Computed values

formula	space group	theory	result
Rb4MgAs2	R-3m	r²SCAN+rVV10	rubidium 4p occupation number per atom 6.0; Rb 4p-band center vs. VBM (occupied states) -11.78 eV; arsenic 4s occupation number per atom 1.8; As 4s-band center vs. VBM (occupied states) -8.80 eV; arsenic 4p occupation number per atom 4.8; As 4p-band center vs. VBM (occupied states) -0.57 eV
FePd12Ga3	P4/mmm	r2SCAN	iron 3d occupation number per atom 6.3; EF-referenced center of mass of the occupied Fe 3d partial DOS -4.03 eV; palladium 4d occupation number per atom 9.3; EF-referenced center of mass of the occupied Pd 4d partial DOS -2.77 eV; gallium 4s occupation number per atom 1.2; EF-referenced center of mass of the occupied Ga 4s partial DOS -6.46 eV
ScZr2ZnN	P4/mmm	r2SCAN	nitrogen 2p occupation number per atom 4.1; EF-referenced center of mass of the occupied N 2p partial DOS -4.99 eV
YCo2Zn10	Fmmm	r2SCAN	yttrium 4d occupation number per atom 2.9; EF-referenced center of mass of the occupied Y 4d partial DOS -2.31 eV; cobalt 3d occupation number per atom 8.0; EF-referenced center of mass of the occupied Co 3d partial DOS -2.18 eV; zinc 3d occupation number per atom 10; EF-referenced center of mass of the occupied Zn 3d partial DOS -7.61 eV
GaSn4Te5	Immm	r²SCAN+rVV10	tellurium 5s occupation number per atom 1.8; EF-referenced center of mass of the occupied Te 5s partial DOS -11.38 eV; tellurium 5p occupation number per atom 4.2; EF-referenced center of mass of the occupied Te 5p partial DOS -2.94 eV
MgZrNiPt	F-43m	r2SCAN	zirconium 4d occupation number per atom 3.3; EF-referenced center of mass of the occupied Zr 4d partial DOS -2.81 eV; nickel 3d occupation number per atom 8.9; EF-referenced center of mass of the occupied Ni 3d partial DOS -1.94 eV; platinum 5d occupation number per atom 9.0; EF-referenced center of mass of the occupied Pt 5d partial DOS -4.03 eV
Zr6Sn2P	P-62m	r2SCAN	zirconium 4d occupation number per atom 3.1; EF-referenced center of mass of the occupied Zr 4d partial DOS -1.74 eV; tin 5s occupation number per atom 1.3; EF-referenced center of mass of the occupied Sn 5s partial DOS -8.00 eV; tin 5p occupation number per atom 3.0; EF-referenced center of mass of the occupied Sn 5p partial DOS -2.68 eV
Cd4MnTe5	I-4	r²SCAN+rVV10	cadmium 4d occupation number per atom 10; Cd 4d-band center vs. VBM (occupied states) -8.30 eV; manganese 3d occupation number per atom 5.4; Mn 3d-band center vs. VBM (occupied states) -2.92 eV; tellurium 5s occupation number per atom 1.9; Te 5s-band center vs. VBM (occupied states) -10.78 eV
Hf6IrGa2	P-62m	r2SCAN	hafnium 5d occupation number per atom 3.0; EF-referenced center of mass of the occupied Hf 5d partial DOS -1.79 eV; iridium 5d occupation number per atom 7.9; EF-referenced center of mass of the occupied Ir 5d partial DOS -3.61 eV; gallium 4s occupation number per atom 1.1; EF-referenced center of mass of the occupied Ga 4s partial DOS -6.53 eV
Sr2MnPd3Sn4	P-4m2	r2SCAN	manganese 3d occupation number per atom 5.5; EF-referenced center of mass of the occupied Mn 3d partial DOS -3.28 eV; palladium 4d occupation number per atom 9.4; EF-referenced center of mass of the occupied Pd 4d partial DOS -3.20 eV; tin 5s occupation number per atom 1.5; EF-referenced center of mass of the occupied Sn 5s partial DOS -7.44 eV
Mg14ZnIn	P4/mmm	r2SCAN	zinc 3d occupation number per atom 10; EF-referenced center of mass of the occupied Zn 3d partial DOS -7.35 eV; indium 5s occupation number per atom 1.7; EF-referenced center of mass of the occupied In 5s partial DOS -5.77 eV; indium 5p occupation number per atom 3.8; EF-referenced center of mass of the occupied In 5p partial DOS -2.71 eV
Rb2KPb2F7	C2/m	r2SCAN	lead 6p occupation number per atom 0.8; Pb 6p-band center vs. VBM (occupied states) -3.61 eV; fluorine 2p occupation number per atom 5.7; F 2p-band center vs. VBM (occupied states) -2.92 eV